{"compound": "Ba2 H1 O3 Sc1", "space_group": "I4mm", "method": "DFT (r2SCAN)", "heat of formation [eV/atom]": -2.80}
{"compound": "rubidium copper scandium fluoride RbCuScF6", "space_group": "P312", "method": "rev-vdW-DF2", "remark": "doubtful: it includes the strain energy of another functional's geometry", "heat of formation [eV/atom]": -2.97}
{"compound": "cubic potassium hexachlorostannate(IV)", "experiment": "formation enthalpy = -1477 kJ/mol (298 K)", "method": "r2SCAN+rVV10", "heat of formation [eV/atom]": -1.79}
{"compound": "Sr-La-Rh compound SrLa2Rh2", "space_group": "C2/m", "method": "DFT (r2SCAN)", "heat of formation [eV/atom]": -0.59}
{"compound": "Ba2PaIrS6", "space_group": "Fm-3m", "method": "DFT (r2SCAN)", "heat of formation [eV/atom]": -1.75}
{"compound": "LaTe3", "space_group": "Cmcm", "method": "rev-vdW-DF2", "heat of formation [eV/atom]": -1.10}
{"compound": "barium calcium oxide BaCa4O5", "space_group": "C2/m", "method": "DFT-LDA", "heat of formation [eV/atom]": -3.17}
{"compound": "Na2Sc2TcO6", "space_group": "C2/m", "method": "DFT (r2SCAN)", "heat of formation [eV/atom]": -2.71}
{"compound": "samarium cobalt germanide SmCoGe", "space_group": "P4/nmm", "method": "DFT (r2SCAN)", "heat of formation [eV/atom]": -0.64}
{"compound": "cesium gallium hydride Cs2GaH5", "space_group": "I4mm", "method": "DFT (r2SCAN)", "heat of formation [eV/atom]": -0.22}
{"compound": "C14H10N4", "space_group": "P21/c", "method": "r2SCAN+rVV10", "heat of formation [eV/atom]": 0.10}
{"compound": "C12H8CuN8NiO4", "space_group": "C2/c", "method": "r2SCAN+rVV10", "heat of formation [eV/atom]": -0.12}